Computed values

According to DFT-HSE06, substitutional Si on the As site in BaGe2As2 (P42mc) has an E(0/−) - E_VBM of 0.17 eV and an E_CBM - E(0/−) of 0.53 eV. At the DD-RSH-CAM level, interstitial H in LiTiF5 (C2/c) shows an E(+/0) - E_VBM of 7.71 eV and an E(0/−) - E_VBM of 10.19 eV. At the DFT-HSE06 level, Sb on Sn's site in α-SnSe (Pnma) (remark: further charges may be stable) shows an E(+/0) - E_VBM of 1.04 eV and an E_CBM - E(+/0) of 0.00 eV. At the r2SCAN with HSE06 band edges level, substitutional F on the O site in cubic ZrOS (remark: further charges may be stable) shows an E(+/0) - E_VBM of 3.26 eV and an E_CBM - E(+/0) of 0.28 eV. At the r2SCAN+rVV10 with HSE06 band edges level, substitutional Te on the Bi site in Bi2Mg2Ba (P-3m1) shows an E(+/0) - E_VBM of 1.12 eV and an E_CBM - E(+/0) of 0.00 eV. According to r2SCAN with HSE06 band edges, substitutional Cl on the O site in InBi3O6 (R-3) (site 18f at 0.06 0.2 0.39) (remark: further charges may be stable) has an E(+/−) - E_VBM of 2.54 eV and an E_CBM - E(+/−) of 0.84 eV. According to DFT-HSE06, Ni on V's site in BaV8O21 (P-1) (site 2i at 0.46 0.18 0.08) (remark: further charges may be stable) has an E(−/2−) - E_VBM of 1.47 eV and an E_CBM - E(−/2−) of 0.95 eV. According to DFT-HSE06, substitutional Br on the S site in HfS3 (P21/m) (site 2e at 0.74 0.25 0.45) (remark: further charges may be stable) has an E(+/0) - E_VBM of 1.87 eV and an E_CBM - E(+/0) of 0.10 eV. At the r2SCAN+rVV10 with HSE06 band edges level, substitutional P on the S site in orthorhombic PdS2 shows an E(0/−) - E_VBM of 0.06 eV and an E_CBM - E(0/−) of 0.79 eV. According to r2SCAN+rVV10 with HSE06 band edges, a vacancy on the Zn sublattice in ordered Cd0.5Zn0.5Se (P-4m2) (remark: further charges may be stable) has an E(−/2−) - E_VBM of 0.86 eV and an E_CBM - E(−/2−) of 0.98 eV. At the DD-RSH-CAM level, a H interstitial defect in ordered W0.875Mo0.125Se2 (P-6m2) shows an E(+/0) - E_VBM of 1.16 eV and an E_CBM - E(+/0) of 0.31 eV. At the r2SCAN with HSE06 band edges level, substitutional Co on the Ta site in VTaO5 (P21/c) (site 4e at 0.06 0.25 0.36) shows an E(3+/−) - E_VBM of 1.19 eV, an E_CBM - E(3+/−) of 2.41 eV, an E(−/2−) - E_VBM of 1.43 eV, an E_CBM - E(−/2−) of 2.18 eV, an E(2−/3−) - E_VBM of 2.87 eV and an E_CBM - E(2−/3−) of 0.73 eV. According to DFT-HSE06, Sr on Ag's site in delafossite AgAlO2 (R-3m) (remark: further charges may be stable) has an E(+/0) - E_VBM of 2.73 eV and an E_CBM - E(+/0) of 0.07 eV. According to r2SCAN+rVV10 with HSE06 band edges, substitutional F on the Te site in Ga2TeS2 (Cc) has an E(+/−) - E_VBM of 1.34 eV and an E_CBM - E(+/−) of 1.19 eV. At the r2SCAN with HSE06 band edges level, substitutional B in 4H-Ge (site 4e at 0 0 0.09) shows an E(0/−) - E_VBM of 0.02 eV and an E_CBM - E(0/−) of 0.55 eV. As measured, Ge (diamond, Fd-3m) has a defect level above the valence band of 0.0104 eV (for B, acceptor). As measured, Ge (phase not stated) has a defect level above the valence band of 0.0104 eV (for B, 50 to 300 K, acceptor, electrical measurements). At the DD-RSH-CAM level, As vacancy in chalcopyrite BeSiAs2 (I-42d) shows an E(+/0) - E_VBM of 0.71 eV, an E_CBM - E(+/0) of 0.97 eV, an E(0/−) - E_VBM of 1.38 eV and an E_CBM - E(0/−) of 0.30 eV. At the DD-RSH-CAM level, Se on As's site in Sr2Zn2As3 (C2/m) (site 4i at 0.35 0 0.71) shows an E(+/0) - E_VBM of 0.67 eV and an E_CBM - E(+/0) of 0.01 eV. At the DFT-r2SCAN level, a Si–Al defect pair (Si_Hf–Al_Si) in hafnon (HfSiO4) (remark: Al_Si–Si_Hf(+1) can rearrange into a lower defect; Al_Si–Si_Hf can rearrange into a lower defect; the host may rearrange around Al_Si–Si_Hf(+1); the host may rearrange around Al_Si–Si_Hf(+2)) shows an E(2+/+) - E_VBM of -0.57 eV. At the r2SCAN with HSE06 band edges level, a Cu interstitial defect in AuLiF4 (C2/c) shows an E(2+/+) - E_VBM of 1.25 eV, an E_CBM - E(2+/+) of 3.08 eV, an E(+/0) - E_VBM of 2.71 eV, an E_CBM - E(+/0) of 1.62 eV, an E(0/−) - E_VBM of 3.23 eV and an E_CBM - E(0/−) of 1.10 eV. According to DD-RSH-CAM, substitutional vanadium on the Sc site in orthorhombic Mo3Sc2O12 (remark: further charges may be stable) has an E(2+/+) - E_VBM of 0.90 eV, an E_CBM - E(2+/+) of 6.49 eV, an E(+/0) - E_VBM of 3.07 eV, an E_CBM - E(+/0) of 4.32 eV, an E(0/−) - E_VBM of 6.56 eV and an E_CBM - E(0/−) of 0.83 eV. At the DFT-r2SCAN level, a Zr–C defect pair (Zr_Al–C_Al) in α-Al2O3 (remark: C_Al–Zr_Al(-2) has rearranged away from the named sites; the host may rearrange around C_Al–Zr_Al(-2); C_Al–Zr_Al(-3) has rearranged away from the named sites; the host may rearrange around C_Al–Zr_Al(-3)) shows an E(2−/3−) - E_VBM of 5.10 eV. At the r2SCAN+rVV10 with HSE06 band edges level, interstitial H in 3R-MoSe2 (R3m) shows an E(+/0) - E_VBM of 1.00 eV and an E_CBM - E(+/0) of 0.41 eV. At the r2SCAN+rVV10 with HSE06 band edges level, substitutional Ba on the Cs site in HfAgCsTe3 (P21/m) shows an E(+/0) - E_VBM of 0.73 eV and an E_CBM - E(+/0) of 0.05 eV. According to r2SCAN with HSE06 band edges, a Mg antisite on the Ge site in clinopyroxene MgGeO3 has an E(2+/+) - E_VBM of 0.11 eV, an E_CBM - E(2+/+) of 4.48 eV, an E(−/2−) - E_VBM of 2.67 eV and an E_CBM - E(−/2−) of 1.93 eV. At the DD-RSH-CAM level, substitutional C on the O site in Zn3O9S2 (P21/m) (site 2e at 0.63 0.25 0.26) shows an E(2+/+) - E_VBM of 3.49 eV, an E_CBM - E(2+/+) of 4.86 eV, an E(+/0) - E_VBM of 4.10 eV, an E_CBM - E(+/0) of 4.25 eV, an E(0/−) - E_VBM of 5.26 eV and an E_CBM - E(0/−) of 3.09 eV. At the r2SCAN+rVV10 with HSE06 band edges level, P on Se's site in Sr2Ge2Se5 (P21/c) (site 4e at 0.1 0.09 0.94) shows an E(+/−) - E_VBM of 0.95 eV and an E_CBM - E(+/−) of 1.19 eV. According to r2SCAN with HSE06 band edges, substitutional Mg on the Pr site in λ-PrBO3 (remark: 4f levels left out) has an E(+/0) - E_VBM of 0.79 eV, an E_CBM - E(+/0) of 5.55 eV, an E(0/−) - E_VBM of 0.96 eV and an E_CBM - E(0/−) of 5.38 eV. At the r2SCAN with HSE06 band edges level, a H interstitial defect in Cd5OS4 (I-4m2) shows an E(+/0) - E_VBM of 1.72 eV and an E_CBM - E(+/0) of 0.02 eV. According to DD-RSH-CAM, the Ta self-interstitial in M-type TaLuO4 (C2/c) has an E(+/0) - E_VBM of 5.09 eV, an E_CBM - E(+/0) of 1.84 eV, an E(0/−) - E_VBM of 5.43 eV and an E_CBM - E(0/−) of 1.51 eV. According to r2SCAN+rVV10 with HSE06 band edges, a Se antisite on the Cd site in BeCd4Se5 (I-4) (remark: further charges may be stable) has an E(2+/+) - E_VBM of 0.15 eV, an E_CBM - E(2+/+) of 1.82 eV, an E(+/0) - E_VBM of 0.47 eV, an E_CBM - E(+/0) of 1.51 eV, an E(0/2−) - E_VBM of 1.61 eV and an E_CBM - E(0/2−) of 0.37 eV. At the r2SCAN+rVV10 with HSE06 band edges level, the Ti self-interstitial in TiBa2S4 (Pnma) (remark: From another starting structure this defect rearranged the whole cell, so a lower form exists, its energies are upper limits, and its levels may be wrong) shows an E(4+/3+) - E_VBM of 0.54 eV, an E_CBM - E(4+/3+) of 2.42 eV, an E(3+/2+) - E_VBM of 1.21 eV, an E_CBM - E(3+/2+) of 1.74 eV, an E(2+/+) - E_VBM of 2.07 eV and an E_CBM - E(2+/+) of 0.89 eV. At the DFT-HSE06 level, a vacancy on the Cu sublattice in MgCu2SiSe4 (Pmn21) shows an E(0/−) - E_VBM of 0.11 eV and an E_CBM - E(0/−) of 2.07 eV.